Calculated properties

CaLiAs in Pnma
functional: an optimally tuned hybrid (PBE-based, with a spin-orbit correction)
computed Eg,dir − Eg,fund (OT hybrid functional): 0.00 eV

NaTlF4 in I41/amd
functional: an optimally tuned hybrid (PBE-based, with a spin-orbit correction)
computed Eg,dir − Eg,fund (OT hybrid functional): 0.05 eV